Within r²SCAN, Yb₂Ru₂O₇ pyrochlore is found to have a minimum Ru–O interatomic distance of 1.98 Å and a minimum Yb–O interatomic distance of 2.18 Å.
Within r²SCAN, Sr₂TiO(PO₄)₂ (Cc) (at 300 K) is found to have a Λ_median of heat-carrying phonons of 5.3 nm, a median group velocity of heat-carrying phonons of 3.0 km s⁻¹ and a median heat-carrier lifetime of 2.2 ps.
Ti2Ag (I4/mmm) (-1.5% uniaxial strain along [001], other dimensions held) was studied in SevenNet-l3i5 (machine-learned potential), where its frequency of the lowest Γ-point optical mode (negative values denote imaginary frequencies) equals 110.8 1/cm.
Within r²SCAN, Ag₂InCl₅ (Cmcm) is found to have an effective mass of electrons of 0.44 m₀.